First-principles data

- Ga5As3Sb2 [#5]: DFT (PBE) unit-cell volume 522.5 Å³, number of formula units Z 2
- CdPtF6 [P-31c]: r2SCAN meta-GGA cell volume V 219.7 Å³, number of atoms in the cell 16
- CaBe2P2 [#164]: r2SCAN meta-GGA conventional cell volume 80.31 Å³, number of formula units Z 1, volume per atom 16.06 Å³
- AgAlGeSe3S [#1]: MACE-MPA-0 (machine-learned potential) volume of the unit cell 177.6 Å³, number of atoms in the cell 7
- ScAgSnS4 [#74]: r2SCAN meta-GGA unit-cell volume 623.4 Å³, number of formula units Z 4, volume per atom 22.26 Å³
- SrBe2As2 [I4/mmm]: BEEF-vdW volume of the unit cell (Z = 2) 188.4 Å³
- BaAg3In [I4mm]: DFT-LDA unit cell volume (10 atoms) 242.9 Å³
- ReMoO6 [P4/mnc]: r2SCAN+rVV10 (remark: doubtful: the cells may differ in a second way, such as a distortion that only some of them made, so their differences needn't come from the stated change) cell volume 212.9 Å³, number of atoms in the cell 16, volume per atom 13.31 Å³
- Be5Fe [#216]: DFT (PBEsol) unit cell volume 194.1 Å³, number of formula units Z 4, volume per atom 8.089 Å³
- Mg3Cu2ZnSi2 [#156]: PET-OMat-S (machine-learned potential) volume of the unit cell (8 atoms) 132.3 Å³
- C49-TiSi2: DFT-LDA conventional cell volume 164.1 Å³, number of atoms in the cell 12
- La2Zn7Al [#115]: r2SCAN meta-GGA unit cell volume 194.8 Å³, number of formula units Z 1, volume per atom 19.48 Å³
- RbBe2F5 [#150]: r2SCAN meta-GGA unit cell volume 115.0 Å³, number of atoms in the cell 8
- MoW2H3 [#63]: DFT (PBEsol) unit cell volume 207.9 Å³, number of formula units Z 4
- Ba3SrTa2O9 [#164]: DFT-LDA cell volume (Z = 1) 223.0 Å³
- RhPd23Sb12Te12 [#146]: r2SCAN meta-GGA conventional cell volume (hexagonal axes, 144 atoms) 3050 Å³
- Hf2ZrNb2N5 [I4mm]: PET-OMAD-S (machine-learned potential) unit cell volume 222.4 Å³, number of formula units Z 2
- ScIrO4 [#14]: r2SCAN meta-GGA volume of the conventional unit cell 268.1 Å³, number of formula units Z 4
- LaBiFe2O6 [#146]: DFT (PBE) unit-cell volume (hexagonal axes) 376.9 Å³, number of atoms in the cell 30
- YFe2Al2 [I4/mmm]: HSE06 hybrid DFT (remark: doubtful: it relaxed to a cell whose proportions differ from the given one's by over 8%) unit cell volume (10 atoms) 183.3 Å³
- ordered Sn0.25Si0.75 [#166]: DFT (PBE) volume of the conventional unit cell (hexagonal axes, 24 atoms) 575.6 Å³
- AuSbSe2 [P3m1]: DFT (PBEsol) cell volume V 113.9 Å³, number of atoms in the cell 4
- AcCrOTe2 [#12]: r2SCAN meta-GGA unit cell volume (20 atoms) 476.0 Å³, volume per atom 23.80 Å³
- Al2Ga2P3As [#156]: GFN1-xTB (tight binding) conventional cell volume (8 atoms) 176.5 Å³